Simulation summary

| crystal | space group | case | functional | remark | result |
|---|---|---|---|---|---|
| Ba₂BiSbO₆ | #148 | vacancy on the O sublattice, under the most favorable growth conditions for the defect | r2SCAN with HSE06 band edges | - | defect formation energy ΔHD,q (q = +2, EF = EV) -1.56 eV; defect formation energy ΔHD,q (q = +1, EF = EV) 0.06 eV; defect formation energy ΔHD,q (q = 0, EF = EV) 1.34 eV; defect formation energy ΔHD,q (q = -1, EF = EV) 4.03 eV; defect formation energy ΔHD,q (q = -2, EF = EV) 6.47 eV |
| Sr₃AlSbO₇ | #107 | - | r²SCAN | - | shear elastic modulus 77 GPa; elastic modulus 191 GPa |
| CsScGeBr₆ | #149 | - | r2SCAN+rVV10 | - | energy above the ground-state hull 48 meV/atom; energy of cohesion 3.50 eV/atom; D_calc 3.54 g/cm^3 |
| Cu₃VO₆ | #36 | - | r²SCAN | without LO-TO splitting | highest Γ-point phonon frequency 940 cm⁻¹ |
| YRhSbO | P4/nmm | - | r²SCAN | - | heat of formation -1.97 eV/atom |
| Ba₆Y₃Cu₉O₂₀ | #2 | - | r²SCAN | - | average Bader volume of Ba 22.6 Å3; average Bader volume of Y 11.9 Å3; average Bader volume of Cu 11.4 Å3; average Bader volume of O 12.5 Å3 |
| beta-Si₃N₄ | - | Ti–Mg complex (Ti_Si–Mg_Si) | HSE | the host may rearrange around Mg_Si–Ti_Si(+1); shallow levels aren't counted | upper limit of the stable charge-state range 1 e |
| Ni₃ZnB | #51 | - | r²SCAN | - | principal EFG component Vzz at the Zn site 0.23 ×10²¹ V/m²; electric field gradient asymmetry η at the zinc nucleus 0.62; magnitude of the Zn quadrupole coupling constant 0.690 MHz; maximum zinc nuclear quadrupole resonance (NQR) frequency 0.194 MHz; principal EFG component Vzz at the B site 0.53 ×10²¹ V/m²; electric field gradient asymmetry η at the boron nucleus 0.88 |
| CdZnSe₂ | #115 | Ni incorporated on the Zn sublattice, under the most favorable growth conditions for the defect | r2SCAN+rVV10 with HSE06 band edges | - | defect formation energy ΔHD,q (q = +1, EF = EV) 0.34 eV; defect formation energy ΔHD,q (q = 0, EF = EV) 0.53 eV; defect formation energy ΔHD,q (q = -1, EF = EV) 2.29 eV |
| Sr₂V₃O₉ | #9 | - | r2SCAN+U | - | calculated bandgap energy 1.58 eV |
| TiWV2C4 | C2/m | - | BEEF-vdW | - | mean atomic volume 9.7 Å^3/atom |
| chalcopyrite CuGaSe₂ | - | Se antisite on the Ga site, under the most favorable growth conditions for the defect | r2SCAN with HSE06 band edges | - | defect formation energy ΔHD,q (q = +1, EF = EV) 1.12 eV; defect formation energy ΔHD,q (q = 0, EF = EV) 1.59 eV; defect formation energy ΔHD,q (q = -1, EF = EV) 2.44 eV; defect formation energy ΔHD,q (q = -2, EF = EV) 4.06 eV; defect formation energy ΔHD,q (q = -3, EF = EV) 5.51 eV |
| Nb₅Se₄(100) [I4/m] on top of ScNi₂(110) [Fd3̄m] | - | - | r2SCAN+rVV10 | - | interfacial work of separation 1.56 J m⁻²; shortest nearest-neighbor distance across the interface 2.40 Å; contact potential 0.03 eV |
| Cu₂HgSnTeS₃ | #8 | - | r2SCAN + SOC | The undoped crystal's own electrons and holes change the coefficient by 10 μV/K or more up to 10¹⁹ per cm³ at 300 K, up to 10²⁰ at 600 K and up to 10²⁰ at 900 K, and the second set's often at heavier doping and lower temperature too. Those values, of which some even have their sign reversed, hang on the gap, and on giving electrons and holes the same relaxation time. r2SCAN usually makes a gap too narrow. HSE06 gives these bands a gap of 0.51 eV | electrical conductivity per relaxation time σ/τ of the undoped material in its most conductive direction at 300 K 0.84 ×10¹⁸ per Ω m s; electrical conductivity per relaxation time σ/τ of the undoped material in its most conductive direction at 600 K 2.5 ×10¹⁸ per Ω m s; electrical conductivity per relaxation time σ/τ of the undoped material in its most conductive direction at 900 K 5.5 ×10¹⁸ per Ω m s; σ2/τ (undoped, 300 K) 0.69 ×10¹⁸ per Ω m s; σ2/τ (undoped, 600 K) 2.2 ×10¹⁸ per Ω m s; σ2/τ (undoped, 900 K) 4.7 ×10¹⁸ per Ω m s |
| Sr₂Mg₃Pd₂ | #12 | - | r²SCAN | - | unscreened Drude plasma energy 4.24 eV; lowest bare plasma energy over all polarisations 3.87 eV; lowest bulk plasmon energy 7.22 eV; localised surface plasmon Q factor (−ε1/ε2) for 633 nm light 1.4; solar energy absorption of an opaque layer 30 %; daylight transmission at 10 nm thickness 48 % |
| Ni₄Zn | #87 | - | r²SCAN | - | nickel 3d density of states at the Fermi energy per eV per nickel atom 0.88; zinc 3d density of states at the Fermi energy per eV per zinc atom 0.014 |
| Co13Ni2 | P-1 | - | r²SCAN | - | heat of formation 0.01 eV/atom |
| CaCu₉In₂ | #166 | - | r²SCAN | - | ε″ (interband, 0.5 eV) 150; ε″ (interband, 0.75 eV) 90; ε″ (interband, 1 eV) 55; ε″ (interband, 1.25 eV) 30; ε″ (interband, 1.5 eV) 20; ε″ (interband, 2 eV) 14 |
| Cu15Nb2V3Se20 | P-42m | - | r²SCAN | - | principal EFG component Vzz at the Nb site 0.35 ×10²¹ V/m²; electric field gradient asymmetry η at the niobium nucleus 0.29; magnitude of the Nb quadrupole coupling constant 2.68 MHz; maximum niobium nuclear quadrupole resonance (NQR) frequency 0.444 MHz |
| SrFeP₂O₇ | #14 | - | r2SCAN+U | - | energy above the ground-state hull 0.0 meV/atom; D_calc 3.73 g/cm^3 |
| W5P4 | I4/m | - | r²SCAN | - | optical absorption per unit volume of a small spherical particle in water between 400 and 700 nm 11 μm²/μm³; optical absorption per unit volume of a small spherical particle in water between 700 and 1350 nm 4.9 μm²/μm³ |
| C₇H₈Cl₃N₄ORe | #2 | - | r2SCAN+rVV10 | - | elastic constant C44 10.8 GPa; elastic constant C55 5.0 GPa; elastic constant C66 4.3 GPa; elastic constant C14 1.8 GPa; elastic constant C15 0.6 GPa; elastic constant C16 -1.8 GPa |
| La4YSb5 | I4/m | - | r2SCAN+rVV10 | - | average La Bader charge 1.59 e; average Y Bader charge 1.76 e; average Sb Bader charge -1.63 e |
| Cu₃Ga | #194 | - | r²SCAN | - | unscreened Drude plasma energy 8.23 eV; lowest bare plasma energy over all polarisations 7.75 eV; lowest bulk plasmon energy 13.73 eV; localised surface plasmon Q factor (−ε1/ε2) for 633 nm light 2.4; solar energy absorption of an opaque layer 22 %; daylight transmission at 10 nm thickness 50 % |
| Au₂CuAl | #8 | - | r²SCAN | - | CIE L* 84; a* (CIELAB colour) 1; CIELAB b* 9; CIELAB chroma C* 10 |
| Pd₂Pt₆B | #225 | - | r²SCAN | - | incompressibility 235 GPa |
| SnTaO₃ | #5 | n-type carriers | HSE06 + SOC | - | largest ratio of power factor to scattering time at 300 K 6.3 ×10¹⁰ W/(m K² s); largest ratio of power factor to scattering time at 600 K 11 ×10¹⁰ W/(m K² s); largest ratio of power factor to scattering time at 900 K 14 ×10¹⁰ W/(m K² s) |
| Zr₄CoAl | #97 | - | r²SCAN | - | real part of the dielectric function at 633 nm -5.4; Im(ε) at 633 nm 20 |
| In₃GaP₄ | #215 | - | r²SCAN | - | DOS effective mass md* of the conduction band 0.093 m0; Nc at 300 K 7.1e+17 cm^-3; spacing of the two lowest CBs 0.75 eV; hole eff. mass 0.51 m0; hole DOS mass mdh 1.7 m0; effective density of states in the valence band at 300 K 5.5e+19 cm^-3 |
| Hf₃ZrO₈ | #1 | vacancy on the Hf sublattice, Wyckoff position 1a (0, 0.5, 0.44) | HSE | - | transition level ε(-2/-4) measured from the VBM 1.89 eV; transition level ε(-2/-4) measured down from the CBM 3.89 eV |
| Sr2Ni2Si | R-3m | - | r2SCAN+rVV10 | elastically unstable | elastic constant C11 121 GPa; elastic constant C12 38.0 GPa; elastic constant C13 5.1 GPa; elastic constant C33 61.4 GPa; elastic constant C44 -12.0 GPa; elastic constant C14 0.0 GPa |
| W₂Mo₂Se₃Te₅ | #156 | -3% isotropic strain within the (0001) plane | HSE06@PBE | - | calculated minimum direct band gap 1.442 eV |